First-principles data

Task: estimate the DFT (r2SCAN) result for π-erbium borate (at T = 300 K).
Answer: frequency at 50% cumulative lattice thermal conductivity for 100 nm grains 70 cm⁻¹ and frequency at 90% cumulative lattice thermal conductivity for 100 nm grains 274 cm⁻¹

Task: estimate the r²SCAN+rVV10 result for copper (001) deposited on Zr-ended zirconium tin carbide (0001).
Answer: W_sep 3.68 J m⁻², W_adh (upper limit 2 × metal surface energy) 3.68 J m⁻², contact angle 35 degrees and interfacial separation 2.32 Å

Q: What does HSE06+D3 give for ZnAlNOF6 (No. 46)?
A: The atomic volume is 13 A^3/atom.

Task: estimate the DFT (r2SCAN) result for Ta11V4 (No. 136).
Answer: heat of formation 0.0 eV per atom

Q: What does DFT (r2SCAN) give for ordered ZnTe0.5Se0.5(11-20) surface (No. 160)?
A: The VBM depth below vacuum is 5.5 eV.

Task: estimate the r²SCAN+rVV10 result for AlTaWO7 (No. 2).
Answer: atomic volume 11 A^3/atom

Task: estimate the GW (G0W0@r²SCAN) result for C2H12F6N6Ti (No. 12) (biaxial ε_∥ = -1.2%, (001) plane).
Answer: calculated E_g 7.0 eV

Q: What does DFT (r2SCAN) give for CrPb3SeTe3 (No. 160)?
A: The ρ is 7.746 g cm⁻³, the average nearest-neighbour interatomic distance is 3.055 Å, the a is 4.382 Å, the c-axis lattice parameter is 43.91 Å and the average of the 6 shortest interatomic distances from the Cr site is 2.926 Å.

Task: estimate the DFT (r2SCAN) result for the Mössbauer hyperfine parameters of 119Sn in Sc2Pt3Sn (No. 164).
Answer: Sn isomer shift δ (vs. CaSnO3 or SnO2) 1.53 mm/s, tin quadrupole splitting Δ 0.05 mm/s, V_zz at the Sn nucleus -0.61 ×10²¹ V/m² and EFG asymmetry parameter η at the Sn site 0.00

Q: What does DFT (r2SCAN) give for CoPd9Cu2 (No. 123)?
A: The average Bader volume of Co is 10.9 Å³, the average Bader volume of Pd is 15.2 Å³ and the average Bader volume of Cu is 11.2 Å³.

Task: estimate the r²SCAN+rVV10 result for SnTeS4(01-14) surface (No. 164).
Answer: surface formation energy 0.3 J m⁻²

Task: estimate the r²SCAN with spin–orbit coupling result for p-type conduction in CaLaBiTe (No. 160) (remark: The undoped crystal's own electrons and holes change the coefficient by 10 μV/K or more up to 10¹⁹ per cm³ at 300 K, up to 10¹⁹ at 600 K and up to 10²⁰ at 900 K, and the second set's often at heavier doping and lower temperature too. Those values, of which some even have their sign reversed, hang on the gap, and on giving electrons and holes the same relaxation time. r2SCAN usually makes a gap too narrow. HSE06 gives these bands a gap of 0.14 eV).
Answer: (S²σ/τ)_max at room temperature 3.5 ×10¹⁰ W/(m K² s), (S²σ/τ)_max at T = 600 K 11 ×10¹⁰ W/(m K² s) and (S²σ/τ)_max at T = 900 K 21 ×10¹⁰ W/(m K² s)

Task: estimate the r²SCAN with spin–orbit coupling result for electrons as charge carriers in Ba6TeSe2S3 (No. 12).
Answer: (S²σ/τ)_max at room temperature 11 ×10¹⁰ W/(m K² s), (S²σ/τ)_max at T = 600 K 29 ×10¹⁰ W/(m K² s) and (S²σ/τ)_max at T = 900 K 49 ×10¹⁰ W/(m K² s)

Task: estimate the DFT (r2SCAN) result for Y4Au3Li (No. 123) (biaxial ε_∥ = +2.4%, (001) plane).
Answer: min. optical phonon freq. at Γ (imag. as negative) 30.25 cm⁻¹

Task: estimate the PBEsol+DMFT at 600 K with a fixed double counting result for TiFeAs (No. 189).
Answer: magnetic-ion PDOS normalized to the total DOS at the poorer DMFT gap edge (0 when the gap is absent or determined by a wide band) 0.00 % and DMFT lasting moment m averaged over the Fe sites 1.16 μ_B

Task: estimate the hybrid DFT (HSE06) result for Zn2Cd2OTe3 (No. 5).
Answer: atomic volume 26 A^3/atom